Simulation summary

r2SCAN+U shifted to the HSE06 gap predicts that KMnInF₆ in P3̄1c has a refractive index at long wavelengths of 1.41, an electronic permittivity of 1.99, a refractive index at 589 nm of 1.42, a birefringence at long wavelengths of 0.021, a birefringence at 589 nm of 0.023 and a Abbe number of 75.
GW (G0W0@r2SCAN) predicts that RhTaO4 in I41md (start: r²SCAN) has a calculated band gap of 2.25 eV.
r2SCAN+U predicts that Y3Ga3Cr2O12 in Ia-3d has a calculated band gap of 3.50 eV.
r2SCAN gives Sr₂Re₆S₁₁ in R3̄c a highest phonon frequency of 445 cm-1, a mean phonon frequency of 234 cm-1, a Debye temperature of the mean phonon frequency of 449 K, a widest phonon gap of 46 cm-1, a zero point energy of 43.5 meV/atom and an isochoric specific heat at 298 K of 0.255 J/(g K).
r2SCAN+SOC gives substitutional gallium on the tin site (site 1 of 2) in TiPt₁₂Sn₃ in P4/mmm (1 of 6 replaced) a density of states within about 0.4 eV of the Fermi level of 0.358 states/eV per atom.
HSE06 + spin-orbit coupling predicts that holes in Sr₂GaNbO₆ in I4/m has a Seebeck coefficient at 300 K (doping 1e+18 per cm³) of 718 μV/K, a Seebeck coefficient at 300 K (doping 1e+19 per cm³) of 520 μV/K, a Seebeck coefficient at 300 K (doping 1e+20 per cm³) of 323 μV/K and a Seebeck coefficient at 300 K (doping 1e+21 per cm³) of 138 μV/K.
r2SCAN with HSE06's shift gives amorphous 68.2ZnO-13.6In₂O₃-18.2WO₃ (mol%) (remark: a learned potential made the glass) a calculated Tauc gap of 3.268 eV and a refractive index at 633 nm of 2.089.
HSE06 predicts that Zn₂BeCd₃Se₆ in P3m1 has a density of 5.274 g/cm³, a mean distance to the nearest neighbour of 2.481 Å, a lattice constant a of 4.109 Å, a lattice constant c of 20.48 Å and a mean distance from the Zn site to its 4 nearest neighbours of 2.490 Å.